First-principles data

BaIn2 (Imma); r2SCAN + spin-orbit coupling (remark: The undoped crystal's own electrons and holes change the coefficient by 10 μV/K or more up to 10²¹ per cm³ at 300 K, up to 10²¹ at 600 K and up to 10²¹ at 900 K, and the second set's often at heavier doping and lower temperature too. Those values hang on the overlap, and on giving electrons and holes the same relaxation time. r2SCAN can close a real gap. HSE06 gives these bands no gap); undoped Seebeck coefficient (a, 300 K): -10 μV/K; undoped Seebeck coefficient (a, 600 K): -15 μV/K; undoped Seebeck coefficient (a, 900 K): -16 μV/K; undoped Seebeck coefficient (b, 300 K): 6 μV/K; undoped Seebeck coefficient (b, 600 K): 11 μV/K; undoped Seebeck coefficient (b, 900 K): 13 μV/K
rock-salt ZnO (Fm-3m); r2SCAN + spin-orbit coupling; undoped Seebeck coefficient (900 K): -444 μV/K
NaCuTe (P4/nmm, no. 129); HSE06 + spin-orbit coupling; undoped Seebeck coefficient (a, 900 K): -411 μV/K; undoped Seebeck coefficient (c, 900 K): -768 μV/K
Ag2HgSnSeS3 (Cm); HSE06 + spin-orbit coupling; undoped Seebeck coefficient (best conducting, 600 K): -285 μV/K; undoped Seebeck coefficient (best conducting, 900 K): -199 μV/K; undoped Seebeck coefficient (second, 600 K): -575 μV/K; undoped Seebeck coefficient (second, 900 K): -399 μV/K; undoped Seebeck coefficient (third, 600 K): -606 μV/K; undoped Seebeck coefficient (third, 900 K): -373 μV/K
ordered SnSe$_{0.2}$S$_{0.8}$ (C2/m, no. 12); r2SCAN + spin-orbit coupling (remark: The undoped crystal's own electrons and holes change the coefficient by 10 μV/K or more up to 10¹⁹ per cm³ at 300 K, up to 10²⁰ at 600 K and up to 10²⁰ at 900 K, and the second set's often at heavier doping and lower temperature too. Those values, of which some even have their sign reversed, hang on the gap, and on giving electrons and holes the same relaxation time. r2SCAN usually makes a gap too narrow. HSE06 gives these bands a gap of 0.13 eV); undoped Seebeck coefficient (third, 300 K): -41 μV/K; undoped Seebeck coefficient (third, 600 K): -30 μV/K; undoped Seebeck coefficient (third, 900 K): -16 μV/K
gallium(III) telluride (Ga$_{2}$Te$_{3}$) (Imm2, no. 44); HSE06 + spin-orbit coupling; undoped Seebeck coefficient (a, 600 K): -22 μV/K; undoped Seebeck coefficient (a, 900 K): -11 μV/K; undoped Seebeck coefficient (b, 600 K): -954 μV/K; undoped Seebeck coefficient (b, 900 K): -736 μV/K; undoped Seebeck coefficient (c, 600 K): -512 μV/K; undoped Seebeck coefficient (c, 900 K): -390 μV/K
MgHg$_{2}$S$_{3}$ (Imm2, no. 44); r2SCAN + spin-orbit coupling (remark: The undoped crystal's own electrons and holes change the coefficient by 10 μV/K or more up to 10¹⁸ per cm³ at 900 K, and the second set's often at heavier doping and lower temperature too. Those values hang on the gap, and on giving electrons and holes the same relaxation time. r2SCAN usually makes a gap too narrow. HSE06 gives these bands a gap of 1.53 eV); undoped Seebeck coefficient (a, 600 K): -384 μV/K; undoped Seebeck coefficient (a, 900 K): -264 μV/K; undoped Seebeck coefficient (b, 600 K): -740 μV/K; undoped Seebeck coefficient (b, 900 K): -466 μV/K; undoped Seebeck coefficient (c, 600 K): -604 μV/K; undoped Seebeck coefficient (c, 900 K): -386 μV/K
NaCd4P3 (R-3m); r2SCAN + spin-orbit coupling (remark: The undoped crystal's own electrons and holes change the coefficient by 10 μV/K or more up to 10¹⁸ per cm³ at 600 K and up to 10¹⁹ at 900 K, and the second set's often at heavier doping and lower temperature too. Those values, of which some even have their sign reversed, hang on the gap, and on giving electrons and holes the same relaxation time. r2SCAN usually makes a gap too narrow. HSE06 gives these bands a gap of 0.65 eV); undoped Seebeck coefficient (300 K): -482 μV/K; undoped Seebeck coefficient (600 K): -241 μV/K; undoped Seebeck coefficient (900 K): -179 μV/K
RbPt$_{2}$Se$_{3}$ (R-3m, no. 166); HSE06 + spin-orbit coupling; undoped Seebeck coefficient (900 K): -610 μV/K
chalcopyrite BeGeAs$_{2}$; r2SCAN + spin-orbit coupling (remark: The undoped crystal's own electrons and holes change the coefficient by 10 μV/K or more up to 10¹⁸ per cm³ at 900 K, and the second set's often at heavier doping and lower temperature too. Those values hang on the gap, and on giving electrons and holes the same relaxation time. r2SCAN usually makes a gap too narrow. HSE06 gives these bands a gap of 1.19 eV); undoped Seebeck coefficient (600 K): 52 μV/K; undoped Seebeck coefficient (900 K): 50 μV/K
indium(I) iodide (InI) (Cmcm, no. 63); r2SCAN + spin-orbit coupling; undoped Seebeck coefficient (a, 600 K): -387 μV/K; undoped Seebeck coefficient (a, 900 K): -264 μV/K; undoped Seebeck coefficient (b, 600 K): -293 μV/K; undoped Seebeck coefficient (b, 900 K): -333 μV/K; undoped Seebeck coefficient (c, 600 K): 202 μV/K; undoped Seebeck coefficient (c, 900 K): 154 μV/K
AgGaTeSe (Cc, no. 9); r2SCAN + spin-orbit coupling (remark: The undoped crystal's own electrons and holes change the coefficient by 10 μV/K or more up to 10¹⁸ per cm³ at 900 K, and the second set's often at heavier doping and lower temperature too. Those values hang on the gap, and on giving electrons and holes the same relaxation time. r2SCAN usually makes a gap too narrow. HSE06 gives these bands a gap of 1.20 eV); undoped Seebeck coefficient (600 K): -417 μV/K; undoped Seebeck coefficient (900 K): -298 μV/K
SrSnSeS (Pmm2, no. 25); HSE06 + spin-orbit coupling; undoped Seebeck coefficient (c, 300 K): -151 μV/K; undoped Seebeck coefficient (c, 600 K): -121 μV/K; undoped Seebeck coefficient (c, 900 K): -118 μV/K
KMgSb (P4/nmm, no. 129); r2SCAN + spin-orbit coupling; undoped Seebeck coefficient (900 K): -408 μV/K
PbSn$_{3}$Te$_{4}$ (Pm-3m, no. 221); r2SCAN + spin-orbit coupling (remark: The undoped crystal's own electrons and holes change the coefficient by 10 μV/K or more up to 10¹⁹ per cm³ at 300 K, up to 10¹⁹ at 600 K and up to 10²⁰ at 900 K, and the second set's often at heavier doping and lower temperature too. Those values hang on the overlap, and on giving electrons and holes the same relaxation time. r2SCAN can close a real gap. HSE06 gives these bands no gap); undoped Seebeck coefficient (300 K): 0 μV/K; undoped Seebeck coefficient (600 K): 58 μV/K; undoped Seebeck coefficient (900 K): 96 μV/K
Ag2HgGeS4 (I-42m); HSE06 + spin-orbit coupling; undoped Seebeck coefficient (900 K): -488 μV/K
La$_{3}$SbN$_{2}$ (Pmmn, no. 59); HSE06 + spin-orbit coupling; undoped Seebeck coefficient (a, 300 K): 22 μV/K; undoped Seebeck coefficient (a, 600 K): 72 μV/K; undoped Seebeck coefficient (a, 900 K): 86 μV/K; undoped Seebeck coefficient (b, 300 K): -101 μV/K; undoped Seebeck coefficient (b, 600 K): -109 μV/K; undoped Seebeck coefficient (b, 900 K): -97 μV/K
La$_{2}$Cu$_{2}$O$_{2}$SeS (P4mm, no. 99); r2SCAN + spin-orbit coupling; undoped Seebeck coefficient (900 K): -378 μV/K
Ca$_{2}$MgSb$_{2}$ (Cmc2$_{1}$, no. 36); HSE06 + spin-orbit coupling; undoped Seebeck coefficient (a, 600 K): -648 μV/K; undoped Seebeck coefficient (a, 900 K): -464 μV/K; undoped Seebeck coefficient (c, 600 K): 479 μV/K; undoped Seebeck coefficient (c, 900 K): 308 μV/K
AgBiIn$_{4}$S$_{8}$ (R3m, no. 160); r2SCAN + spin-orbit coupling (remark: The undoped crystal's own electrons and holes change the coefficient by 10 μV/K or more up to 10¹⁸ per cm³ at 300 K, up to 10¹⁹ at 600 K and up to 10²⁰ at 900 K, and the second set's often at heavier doping and lower temperature too. Those values, of which some even have their sign reversed, hang on the gap, and on giving electrons and holes the same relaxation time. r2SCAN usually makes a gap too narrow. HSE06 gives these bands a gap of 0.66 eV); undoped Seebeck coefficient (300 K): -336 μV/K; undoped Seebeck coefficient (600 K): -184 μV/K; undoped Seebeck coefficient (900 K): -146 μV/K
α-tin tungstate; r2SCAN + spin-orbit coupling (remark: The undoped crystal's own electrons and holes change the coefficient by 10 μV/K or more up to 10¹⁸ per cm³ at 900 K, and the second set's often at heavier doping and lower temperature too. Those values hang on the gap, and on giving electrons and holes the same relaxation time. r2SCAN usually makes a gap too narrow. HSE06 gives these bands a gap of 2.05 eV); undoped Seebeck coefficient (a, 900 K): -436 μV/K; undoped Seebeck coefficient (b, 900 K): 958 μV/K; undoped Seebeck coefficient (c, 900 K): -202 μV/K
Nb2FePdSn2 (I-42d); HSE06 + spin-orbit coupling; undoped Seebeck coefficient (600 K): -114 μV/K; undoped Seebeck coefficient (900 K): -86 μV/K
CuAuTeSe$_{3}$ (P2$_{1}$/m, no. 11); HSE06 + spin-orbit coupling; undoped Seebeck coefficient (300 K): -47 μV/K; undoped Seebeck coefficient (600 K): -45 μV/K; undoped Seebeck coefficient (900 K): -54 μV/K
Ba2SrAl2As4 (C2/m); HSE06 + spin-orbit coupling; undoped Seebeck coefficient (best conducting, 600 K): -537 μV/K; undoped Seebeck coefficient (best conducting, 900 K): -382 μV/K; undoped Seebeck coefficient (second, 600 K): 267 μV/K; undoped Seebeck coefficient (second, 900 K): 213 μV/K; undoped Seebeck coefficient (third, 600 K): 93 μV/K; undoped Seebeck coefficient (third, 900 K): 68 μV/K
La$_{2}$AgGaS$_{5}$ (Cmc2$_{1}$, no. 36); r2SCAN + spin-orbit coupling (remark: The undoped crystal's own electrons and holes change the coefficient by 10 μV/K or more up to 10¹⁸ per cm³ at 900 K, and the second set's often at heavier doping and lower temperature too. Those values hang on the gap, and on giving electrons and holes the same relaxation time. r2SCAN usually makes a gap too narrow. HSE06 gives these bands a gap of 2.11 eV); undoped Seebeck coefficient (a, 900 K): -826 μV/K; undoped Seebeck coefficient (b, 900 K): 760 μV/K; undoped Seebeck coefficient (c, 900 K): -447 μV/K
BaMoON2 (C2221); r2SCAN + spin-orbit coupling (remark: The undoped crystal's own electrons and holes change the coefficient by 10 μV/K or more up to 10¹⁸ per cm³ at 900 K, and the second set's often at heavier doping and lower temperature too. Those values hang on the gap, and on giving electrons and holes the same relaxation time. r2SCAN usually makes a gap too narrow. HSE06 gives these bands a gap of 1.85 eV); undoped Seebeck coefficient (600 K): -607 μV/K; undoped Seebeck coefficient (900 K): -453 μV/K
Al$_{2}$Te$_{5}$ (C2/m, no. 12); HSE06 + spin-orbit coupling; undoped Seebeck coefficient (900 K): -166 μV/K
hexagonal zirconium monoxide; HSE06 + spin-orbit coupling; undoped Seebeck coefficient (300 K): -10 μV/K; undoped Seebeck coefficient (600 K): -22 μV/K; undoped Seebeck coefficient (900 K): -26 μV/K
Rh3Bi2S2 (C2/m); r2SCAN + spin-orbit coupling (remark: The undoped crystal's own electrons and holes change the coefficient by 10 μV/K or more up to 10²¹ per cm³ at 300 K, up to 10²¹ at 600 K and up to 10²¹ at 900 K, and the second set's often at heavier doping and lower temperature too. Those values, of which some even have their sign reversed, hang on the overlap, and on giving electrons and holes the same relaxation time. r2SCAN can close a real gap); undoped Seebeck coefficient (third, 300 K): -13 μV/K; undoped Seebeck coefficient (third, 600 K): -20 μV/K; undoped Seebeck coefficient (third, 900 K): -26 μV/K
MgScRhO4 (Imma); r2SCAN + spin-orbit coupling; undoped Seebeck coefficient (a, 900 K): -607 μV/K; undoped Seebeck coefficient (b, 900 K): -358 μV/K; undoped Seebeck coefficient (c, 900 K): -466 μV/K
ScAsS$_{3}$ (Pnma, no. 62); r2SCAN + spin-orbit coupling (remark: The undoped crystal's own electrons and holes change the coefficient by 10 μV/K or more up to 10¹⁸ per cm³ at 900 K, and the second set's often at heavier doping and lower temperature too. Those values hang on the gap, and on giving electrons and holes the same relaxation time. r2SCAN usually makes a gap too narrow. HSE06 gives these bands a gap of 1.58 eV); undoped Seebeck coefficient (a, 600 K): 938 μV/K; undoped Seebeck coefficient (a, 900 K): 669 μV/K; undoped Seebeck coefficient (b, 600 K): -705 μV/K; undoped Seebeck coefficient (b, 900 K): -491 μV/K; undoped Seebeck coefficient (c, 600 K): 776 μV/K; undoped Seebeck coefficient (c, 900 K): 546 μV/K
ordered Hf$_{0.75}$Zr$_{0.25}$S$_{2}$ (R-3m, no. 166); HSE06 + spin-orbit coupling; undoped Seebeck coefficient (900 K): -229 μV/K